Calculated properties

Task: estimate the r²SCAN result for IrNb2B2 [Immm, orthorhombic].
Answer: Nb 4d electron count per atom (filled states) 4.1, occupied Nb 4d band center relative to the Fermi level -3.00 eV, Ir 5d electron count per atom (filled states) 7.7, occupied Ir 5d band center relative to the Fermi level -4.04 eV, B 2p electron count per atom (filled states) 2.5 and occupied B 2p band center relative to the Fermi level -4.35 eV

Q: What does r²SCAN give for HfTiIn2 [P4/mmm]?
A: The Hf 5d electron count per atom (filled states) is 3.2, the occupied Hf 5d band center relative to the Fermi level is -1.96 eV, the Ti 3d electron count per atom (filled states) is 2.9, the occupied Ti 3d band center relative to the Fermi level is -1.40 eV, the In 5s electron count per atom (filled states) is 1.0 and the occupied In 5s band center relative to the Fermi level is -6.44 eV.

Q: What does r²SCAN give for Y2MgCBi [P4/mmm]?
A: The Y 4d electron count per atom (filled states) is 2.1, the C 2p electron count per atom (filled states) is 3.7, the occupied C 2p band center relative to the Fermi level is -2.81 eV, the Bi 6s electron count per atom (filled states) is 1.6, the occupied Bi 6s band center relative to the Fermi level is -11.93 eV and the Bi 6p electron count per atom (filled states) is 3.9.

Q: What does r²SCAN give for ZnRh2Si [Fm-3m, cubic]?
A: The Rh 4d electron count per atom (filled states) is 8.6, the occupied Rh 4d band center relative to the Fermi level is -3.60 eV, the Zn 3d electron count per atom (filled states) is 10, the occupied Zn 3d band center relative to the Fermi level is -8.16 eV, the Si 3p electron count per atom (filled states) is 2.9 and the occupied Si 3p band center relative to the Fermi level is -5.48 eV.

Task: estimate the r²SCAN result for NiSc3Y3Te2 [P-62m, hexagonal].
Answer: Y 4d electron count per atom (filled states) 2.4, occupied Y 4d band center relative to the Fermi level -1.93 eV, Sc 3d electron count per atom (filled states) 1.8, occupied Sc 3d band center relative to the Fermi level -1.28 eV, Ni 3d electron count per atom (filled states) 8.8 and occupied Ni 3d band center relative to the Fermi level -2.24 eV

Task: estimate the r²SCAN result for AlScBi2O6 [P21/c, monoclinic].
Answer: Bi 6s electron count per atom (filled states) 1.8, Bi 6s-band center vs. VBM (occupied states) -8.52 eV, Bi 6p electron count per atom (filled states) 1.3, Bi 6p-band center vs. VBM (occupied states) -4.10 eV, Sc 3d electron count per atom (filled states) 1.2 and Sc 3d-band center vs. VBM (occupied states) -3.53 eV

Task: estimate the r²SCAN result for HfScB4 [P6/mmm, hexagonal].
Answer: Sc 3d electron count per atom (filled states) 1.9, occupied Sc 3d band center relative to the Fermi level -2.49 eV, Hf 5d electron count per atom (filled states) 2.9, occupied Hf 5d band center relative to the Fermi level -3.63 eV, B 2p electron count per atom (filled states) 2.5 and occupied B 2p band center relative to the Fermi level -4.10 eV

Q: What does r2SCAN+rVV10 give for Ca8Sb5As [I-4, tetragonal]?
A: The As 4p electron count per atom (filled states) is 4.9 and the occupied As 4p band center relative to the Fermi level is -1.30 eV.